DFT results

G0W0@r²SCAN, with spin-orbit coupling where it matters, averaged at 300 K, over all directions predicts that ScSiSe3 (P-31m) (start: r²SCAN, carriers: holes) has an average effective mass of holes in one-shot GW of 1.55 mₑ.